Computed values

ilmenite NaSbO3 [R-3], p-type conduction by r²SCAN + SOC (remark: The holes are so heavy that they may hop rather than move in bands, which the calculation assumes) => 600 K Seebeck coefficient when doped to 1e+18 carriers per cubic centimeter 898 uV/K, 600 K Seebeck coefficient when doped to 1e+19 carriers per cubic centimeter 700 uV/K, 600 K Seebeck coefficient when doped to 1e+20 carriers per cubic centimeter 502 uV/K, 600 K Seebeck coefficient when doped to 1e+21 carriers per cubic centimeter 304 uV/K
Pd3Bi2S2 [I213], electrons by r²SCAN + SOC (remark: The undoped crystal's own electrons and holes change the coefficient by 10 μV/K or more up to 10²¹ per cm³ at 300 K, up to 10²¹ at 600 K and up to 10²¹ at 900 K, and the second set's often at heavier doping and lower temperature too. Those values hang on the overlap, and on giving electrons and holes the same relaxation time. r2SCAN can close a real gap) => 600 K Seebeck coefficient when doped to 1e+18 carriers per cubic centimeter -4 uV/K, 600 K Seebeck coefficient when doped to 1e+19 carriers per cubic centimeter -4 uV/K, 600 K Seebeck coefficient when doped to 1e+20 carriers per cubic centimeter -4 uV/K, 600 K Seebeck coefficient when doped to 1e+21 carriers per cubic centimeter -7 uV/K
Lu3TaO7 [P-1], electrons in the conduction band by HSE06 + SOC => 600 K Seebeck coefficient when doped to 1e+18 carriers per cubic centimeter -711 uV/K, 600 K Seebeck coefficient when doped to 1e+19 carriers per cubic centimeter -513 uV/K, 600 K Seebeck coefficient when doped to 1e+20 carriers per cubic centimeter -315 uV/K, 600 K Seebeck coefficient when doped to 1e+21 carriers per cubic centimeter -127 uV/K
Bi3ScS6 [R-3], electrons in the conduction band by r²SCAN + SOC (remark: The undoped crystal's own electrons and holes change the coefficient by 10 μV/K or more up to 10¹⁸ per cm³ at 900 K, and the second set's often at heavier doping and lower temperature too. Those values hang on the gap, and on giving electrons and holes the same relaxation time. r2SCAN usually makes a gap too narrow. HSE06 gives these bands a gap of 1.78 eV) => 600 K Seebeck coefficient when doped to 1e+18 carriers per cubic centimeter -670 uV/K, 600 K Seebeck coefficient when doped to 1e+19 carriers per cubic centimeter -471 uV/K, 600 K Seebeck coefficient when doped to 1e+20 carriers per cubic centimeter -273 uV/K, 600 K Seebeck coefficient when doped to 1e+21 carriers per cubic centimeter -76 uV/K
BiCuO2 [P2_1/m], p-type conduction by HSE06 + SOC => 600 K Seebeck coefficient when doped to 1e+18 carriers per cubic centimeter 763 uV/K, 600 K Seebeck coefficient when doped to 1e+19 carriers per cubic centimeter 565 uV/K, 600 K Seebeck coefficient when doped to 1e+20 carriers per cubic centimeter 368 uV/K, 600 K Seebeck coefficient when doped to 1e+21 carriers per cubic centimeter 185 uV/K
Mg6Bi2PN [Fm-3m], electrons by r²SCAN + SOC (remark: The undoped crystal's own electrons and holes change the coefficient by 10 μV/K or more up to 10¹⁸ per cm³ at 900 K, and the second set's often at heavier doping and lower temperature too. Those values hang on the gap, and on giving electrons and holes the same relaxation time. r2SCAN usually makes a gap too narrow. HSE06 gives these bands a gap of 0.61 eV) => 600 K Seebeck coefficient when doped to 1e+18 carriers per cubic centimeter -492 uV/K, 600 K Seebeck coefficient when doped to 1e+19 carriers per cubic centimeter -310 uV/K, 600 K Seebeck coefficient when doped to 1e+20 carriers per cubic centimeter -147 uV/K
Cu2MgSiSe4 [Pmn2_1], electrons in the conduction band by HSE06 + SOC => 600 K Seebeck coefficient when doped to 1e+18 carriers per cubic centimeter -370 uV/K, 600 K Seebeck coefficient when doped to 1e+19 carriers per cubic centimeter -185 uV/K, 600 K Seebeck coefficient when doped to 1e+20 carriers per cubic centimeter -88 uV/K
Ba2SnTe3 [C2/c], holes by HSE06 + SOC => 600 K Seebeck coefficient when doped to 1e+18 carriers per cubic centimeter 742 uV/K, 600 K Seebeck coefficient when doped to 1e+19 carriers per cubic centimeter 544 uV/K, 600 K Seebeck coefficient when doped to 1e+20 carriers per cubic centimeter 346 uV/K, 600 K Seebeck coefficient when doped to 1e+21 carriers per cubic centimeter 148 uV/K
NaBaP [P-62m], p-type conduction by HSE06 + SOC => 600 K Seebeck coefficient when doped to 1e+18 carriers per cubic centimeter 532 uV/K, 600 K Seebeck coefficient when doped to 1e+19 carriers per cubic centimeter 338 uV/K, 600 K Seebeck coefficient when doped to 1e+20 carriers per cubic centimeter 176 uV/K, 600 K Seebeck coefficient when doped to 1e+21 carriers per cubic centimeter 104 uV/K
SrCuInS3 [P2_1/m], p-type conduction by HSE06 + SOC => 600 K Seebeck coefficient when doped to 1e+18 carriers per cubic centimeter 675 uV/K, 600 K Seebeck coefficient when doped to 1e+19 carriers per cubic centimeter 476 uV/K, 600 K Seebeck coefficient when doped to 1e+20 carriers per cubic centimeter 276 uV/K, 600 K Seebeck coefficient when doped to 1e+21 carriers per cubic centimeter 60 uV/K
Na2PtO3 [Fddd], p-type conduction by HSE06 + SOC => 600 K Seebeck coefficient when doped to 1e+18 carriers per cubic centimeter 780 uV/K, 600 K Seebeck coefficient when doped to 1e+19 carriers per cubic centimeter 581 uV/K, 600 K Seebeck coefficient when doped to 1e+20 carriers per cubic centimeter 383 uV/K, 600 K Seebeck coefficient when doped to 1e+21 carriers per cubic centimeter 189 uV/K
cubic double perovskite Sr2ZnWO6, p-type conduction by r²SCAN + SOC => 600 K Seebeck coefficient when doped to 1e+18 carriers per cubic centimeter 772 uV/K, 600 K Seebeck coefficient when doped to 1e+19 carriers per cubic centimeter 574 uV/K, 600 K Seebeck coefficient when doped to 1e+20 carriers per cubic centimeter 377 uV/K, 600 K Seebeck coefficient when doped to 1e+21 carriers per cubic centimeter 186 uV/K
Bi3ScO6 [P2_1/c], p-type conduction by HSE06 + SOC => 600 K Seebeck coefficient when doped to 1e+18 carriers per cubic centimeter 734 uV/K, 600 K Seebeck coefficient when doped to 1e+19 carriers per cubic centimeter 536 uV/K, 600 K Seebeck coefficient when doped to 1e+20 carriers per cubic centimeter 340 uV/K, 600 K Seebeck coefficient when doped to 1e+21 carriers per cubic centimeter 156 uV/K
DyRh3C [Pm-3m], p-type conduction by r²SCAN + SOC (remark: The undoped crystal's own electrons and holes change the coefficient by 10 μV/K or more up to 10²⁰ per cm³ at 300 K, up to 10²⁰ at 600 K and up to 10²¹ at 900 K, and the second set's often at heavier doping and lower temperature too. Those values, of which some even have their sign reversed, hang on the overlap, and on giving electrons and holes the same relaxation time. r2SCAN can close a real gap. In the DFT code and without spin-orbit coupling, HSE06 gives these bands no gap) => 600 K Seebeck coefficient when doped to 1e+18 carriers per cubic centimeter -12 uV/K, 600 K Seebeck coefficient when doped to 1e+19 carriers per cubic centimeter -12 uV/K, 600 K Seebeck coefficient when doped to 1e+20 carriers per cubic centimeter -10 uV/K, 600 K Seebeck coefficient when doped to 1e+21 carriers per cubic centimeter 25 uV/K
Sb2S3 [P2_1/c], p-type conduction by r²SCAN + SOC => 600 K Seebeck coefficient when doped to 1e+18 carriers per cubic centimeter 689 uV/K, 600 K Seebeck coefficient when doped to 1e+19 carriers per cubic centimeter 491 uV/K, 600 K Seebeck coefficient when doped to 1e+20 carriers per cubic centimeter 296 uV/K, 600 K Seebeck coefficient when doped to 1e+21 carriers per cubic centimeter 119 uV/K
Zn4In2O7 [P63/mmc], electrons by r²SCAN + SOC => 600 K Seebeck coefficient when doped to 1e+18 carriers per cubic centimeter -376 uV/K, 600 K Seebeck coefficient when doped to 1e+19 carriers per cubic centimeter -179 uV/K
Sc2(SeO3)3 [P6_3/m], p-type conduction by r²SCAN + SOC (remark: The holes are so heavy that they may hop rather than move in bands, which the calculation assumes) => 600 K Seebeck coefficient when doped to 1e+18 carriers per cubic centimeter 803 uV/K, 600 K Seebeck coefficient when doped to 1e+19 carriers per cubic centimeter 605 uV/K, 600 K Seebeck coefficient when doped to 1e+20 carriers per cubic centimeter 406 uV/K, 600 K Seebeck coefficient when doped to 1e+21 carriers per cubic centimeter 204 uV/K
Y2ZnS4 [Pnma], electrons in the conduction band by HSE06 + SOC => 600 K Seebeck coefficient when doped to 1e+18 carriers per cubic centimeter -647 uV/K, 600 K Seebeck coefficient when doped to 1e+19 carriers per cubic centimeter -450 uV/K, 600 K Seebeck coefficient when doped to 1e+20 carriers per cubic centimeter -261 uV/K, 600 K Seebeck coefficient when doped to 1e+21 carriers per cubic centimeter -95 uV/K
LaCO [C2/m], electrons in the conduction band by r²SCAN + SOC => 600 K Seebeck coefficient when doped to 1e+18 carriers per cubic centimeter -727 uV/K, 600 K Seebeck coefficient when doped to 1e+19 carriers per cubic centimeter -529 uV/K, 600 K Seebeck coefficient when doped to 1e+20 carriers per cubic centimeter -331 uV/K, 600 K Seebeck coefficient when doped to 1e+21 carriers per cubic centimeter -142 uV/K
Mg3ZnO4 [Cmmm], electrons by HSE06 + SOC => 600 K Seebeck coefficient when doped to 1e+18 carriers per cubic centimeter -439 uV/K, 600 K Seebeck coefficient when doped to 1e+19 carriers per cubic centimeter -246 uV/K, 600 K Seebeck coefficient when doped to 1e+20 carriers per cubic centimeter -89 uV/K
YCuZnAs2 [P3m1], p-type conduction by HSE06 + SOC => 600 K Seebeck coefficient when doped to 1e+18 carriers per cubic centimeter 242 uV/K, 600 K Seebeck coefficient when doped to 1e+19 carriers per cubic centimeter 264 uV/K, 600 K Seebeck coefficient when doped to 1e+20 carriers per cubic centimeter 128 uV/K
SiSe [Cmc21], electrons by HSE06 + SOC => 600 K Seebeck coefficient when doped to 1e+18 carriers per cubic centimeter -541 uV/K, 600 K Seebeck coefficient when doped to 1e+19 carriers per cubic centimeter -345 uV/K, 600 K Seebeck coefficient when doped to 1e+20 carriers per cubic centimeter -166 uV/K, 600 K Seebeck coefficient when doped to 1e+21 carriers per cubic centimeter -54 uV/K
Mg2AuAlSe4 [I-42m], electrons by r²SCAN + SOC => 600 K Seebeck coefficient when doped to 1e+18 carriers per cubic centimeter -365 uV/K, 600 K Seebeck coefficient when doped to 1e+19 carriers per cubic centimeter -180 uV/K, 600 K Seebeck coefficient when doped to 1e+20 carriers per cubic centimeter -57 uV/K
Zr2FePdBi2 [I-42d], p-type conduction by r²SCAN + SOC (remark: The undoped crystal's own electrons and holes change the coefficient by 10 μV/K or more up to 10¹⁸ per cm³ at 600 K and up to 10¹⁹ at 900 K, and the second set's often at heavier doping and lower temperature too. Those values, of which some even have their sign reversed, hang on the gap, and on giving electrons and holes the same relaxation time. HSE06 gives these bands a gap of 1.00 eV) => 600 K Seebeck coefficient when doped to 1e+18 carriers per cubic centimeter 667 uV/K, 600 K Seebeck coefficient when doped to 1e+19 carriers per cubic centimeter 586 uV/K, 600 K Seebeck coefficient when doped to 1e+20 carriers per cubic centimeter 390 uV/K, 600 K Seebeck coefficient when doped to 1e+21 carriers per cubic centimeter 200 uV/K
ordered Mg0.4Cd0.2Zn0.4Te [I-4m2], electrons in the conduction band by HSE06 + SOC => 600 K Seebeck coefficient when doped to 1e+18 carriers per cubic centimeter -342 uV/K, 600 K Seebeck coefficient when doped to 1e+19 carriers per cubic centimeter -160 uV/K, 600 K Seebeck coefficient when doped to 1e+20 carriers per cubic centimeter -54 uV/K
Cu3TaSe3S [R3m], p-type conduction by HSE06 + SOC => 600 K Seebeck coefficient when doped to 1e+18 carriers per cubic centimeter 617 uV/K, 600 K Seebeck coefficient when doped to 1e+19 carriers per cubic centimeter 422 uV/K, 600 K Seebeck coefficient when doped to 1e+20 carriers per cubic centimeter 247 uV/K, 600 K Seebeck coefficient when doped to 1e+21 carriers per cubic centimeter 112 uV/K
Zn2TiO4 [Fd-3m], electrons in the conduction band by r²SCAN + SOC => 600 K Seebeck coefficient when doped to 1e+18 carriers per cubic centimeter -876 uV/K, 600 K Seebeck coefficient when doped to 1e+19 carriers per cubic centimeter -678 uV/K, 600 K Seebeck coefficient when doped to 1e+20 carriers per cubic centimeter -479 uV/K, 600 K Seebeck coefficient when doped to 1e+21 carriers per cubic centimeter -280 uV/K
Bi2MgO4 [C2/m], p-type conduction by r²SCAN + SOC => 600 K Seebeck coefficient when doped to 1e+18 carriers per cubic centimeter 740 uV/K, 600 K Seebeck coefficient when doped to 1e+19 carriers per cubic centimeter 542 uV/K, 600 K Seebeck coefficient when doped to 1e+20 carriers per cubic centimeter 346 uV/K, 600 K Seebeck coefficient when doped to 1e+21 carriers per cubic centimeter 171 uV/K
SrZn(CN2)2 [Cmcm], electrons in the conduction band by HSE06 + SOC => 600 K Seebeck coefficient when doped to 1e+18 carriers per cubic centimeter -597 uV/K, 600 K Seebeck coefficient when doped to 1e+19 carriers per cubic centimeter -399 uV/K, 600 K Seebeck coefficient when doped to 1e+20 carriers per cubic centimeter -206 uV/K, 600 K Seebeck coefficient when doped to 1e+21 carriers per cubic centimeter -64 uV/K
BaZnF4 [Cmc2_1], electrons in the conduction band by HSE06 + SOC => 600 K Seebeck coefficient when doped to 1e+18 carriers per cubic centimeter -499 uV/K, 600 K Seebeck coefficient when doped to 1e+19 carriers per cubic centimeter -303 uV/K, 600 K Seebeck coefficient when doped to 1e+20 carriers per cubic centimeter -128 uV/K
BaZnAs2O7 [P2_1/c], p-type conduction by r²SCAN + SOC (remark: The holes are so heavy that they may hop rather than move in bands, which the calculation assumes) => 600 K Seebeck coefficient when doped to 1e+18 carriers per cubic centimeter 791 uV/K, 600 K Seebeck coefficient when doped to 1e+19 carriers per cubic centimeter 592 uV/K, 600 K Seebeck coefficient when doped to 1e+20 carriers per cubic centimeter 394 uV/K, 600 K Seebeck coefficient when doped to 1e+21 carriers per cubic centimeter 196 uV/K
PtIn6Ge2O9 [Fm-3m], p-type conduction by HSE06 + SOC => 600 K Seebeck coefficient when doped to 1e+18 carriers per cubic centimeter 773 uV/K, 600 K Seebeck coefficient when doped to 1e+19 carriers per cubic centimeter 574 uV/K, 600 K Seebeck coefficient when doped to 1e+20 carriers per cubic centimeter 376 uV/K, 600 K Seebeck coefficient when doped to 1e+21 carriers per cubic centimeter 179 uV/K